Simulation summary

crystal & space group & method & result \\
\hline
V8Cr2Mn & C2/m, No. 12 & r2SCAN meta-GGA & energy above hull 16 meV/atom; cohesive energy 4.35 eV/atom; states at Fermi level 0.88 per eV per atom; unenhanced Sommerfeld coefficient 22.7 mJ/(mol K²); density 6.73 g/cm³ \\
LuWN3 & P2_1/m, No. 11 & r2SCAN meta-GGA & lowest optical phonon at the zone centre (negative if imaginary) 81.95 cm⁻¹; mean linear thermal expansion coefficient at 300 K 7.735 10⁻⁶/K; mean Grüneisen parameter at 300 K 0.713; heat capacity at constant pressure at 300 K 91.75 J/(mol K); entropy at 298.15 K 103.75 J/(mol K) \\